DFT results

Mo1 Pd7 (I4/mmm) was studied in HSE06, where its cell volume V equals 237.2 Å³ and its number of formula units Z equals 2.
Cl6 In3 K1 (Pmc2₁) was studied in r2SCAN+rVV10, where its cell volume V equals 569.2 Å³ and its number of atoms in the cell equals 20.
Within BEEF-vdW, Ag5PO4Te (P4/nmm) is found to have a cell volume V of 384.8 Å³ and a number of atoms in the cell of 22.
Cu2 Ge1 O4 (Fddd) was studied in HISS, where its cell volume V (Z = 8) equals 594.7 Å³.